Computed values

- cubic CaCu$_{3}$O$_{12}$Sn$_{4}$ (Im$\bar{3}$), gap: HSE06, wavelength: 289, period: 117, width: 35, height: 175: r2SCAN+U with the gap of HSE06, with independent particles film's refractive index n at 289 nm 2.54, film's extinction coefficient k at 289 nm 0.41
- rhombohedral Ag$_{3}$As$_{2}$K$_{3}$ (R$\bar{3}$m): r2SCAN+rVV10 and r2SCAN electron Frohlich coupling 0.896, electron polaron binding 15 meV, electron polaron mass 0.32 m_e, hole Frohlich coupling 1.31, hole polaron binding 21 meV, hole polaron mass 1.0 m_e
- tetragonal Cu$_{2}$MgSnTe$_{4}$ (I$\bar{4}$2m), Te vacancy (VTe), optimal growth conditions for forming the defect: r2SCAN+rVV10 with HSE06 band edges (remark: further charges may be stable) formation energy with Fermi level in mid gap 1.65 eV
- orthorhombic BiSe$_{4}$Sr$_{2}$ (Pbam): r2SCAN+rVV10 states at the Fermi level per eV per atom of its element (Sr 4d) 0.12, states at the Fermi level per eV per atom of its element (Bi 6s) 0.42, states at the Fermi level per eV per atom of its element (Bi 6p) 0.067, states at the Fermi level per eV per atom of its element (Se 4p) 0.82
- trigonal Al$_{3}$As$_{2}$N (P3m1): PET-OMat-S (machine-learned potential) lowest optical phonon at the zone centre (negative if imaginary) 61.23 cm⁻¹
- chalcopyrite magnesium germanium arsenide, Mg vacancy (VMg): HSE06 transition level above valence band (+2/+1) 0.26 eV, transition level below conduction band (+2/+1) 1.27 eV, transition level above valence band (-1/-2) 0.57 eV, transition level below conduction band (-1/-2) 0.96 eV
- trigonal AsCoO$_{6}$Sb (P$\bar{3}$1c): r2SCAN+U mean on site force constant (Co) 120 N/m, mean on site force constant (Sb) 625 N/m, mean on site force constant (As) 564 N/m, mean on site force constant (O) 264 N/m
- hexagonal tungsten monohydride (P6$_{3}$/mmc): r2SCAN reflectance (450 nm) 49 %, reflectance (550 nm) 47 %, reflectance (633 nm) 47 %, reflectance (650 nm) 47 %